Simulation summary

Within r2SCAN, RuCu<sub>3</sub>Si<sub>3</sub> [P-3m1] is found to have a volume of the unit cell (Z = 2) of 178.6 Å³ and a volume per atom of 12.76 Å³. SrFe3(PO4)3 [Imma] was studied in r2SCAN+U, where its unit cell volume equals 924.2 Å³ and its number of atoms in the cell equals 76. BaTl2Se2O8 [R-3m] was studied in PET-OMAD-S (machine-learned potential), where its unit cell volume (hexagonal axes) equals 653.9 Å³ and its number of formula units Z equals 3. BAl3Sb4 [R3m] was studied in HISS, where its cell volume (hexagonal axes) equals 628.6 Å³, its number of formula units Z equals 3 and its volume per atom equals 26.19 Å³. LiMgF3 [R3c] was studied in PBE, where its conventional cell volume (hexagonal axes) equals 312.0 Å³ and its number of atoms in the cell equals 30. rock-salt TmAs was studied in PBEsol, where its cell volume equals 181.0 Å³ and its number of atoms in the cell equals 8. Within LDA, Hf3Zr5N8 [P-6m2] is found to have a cell volume V of 182.8 Å³ and a number of atoms in the cell of 16. Within r2SCAN, ScWC<sub>2</sub> [I4<sub>1</sub>/amd] is found to have a volume of the unit cell of 175.4 Å³, a number of atoms in the cell of 16 and a volume per atom of 10.96 Å³.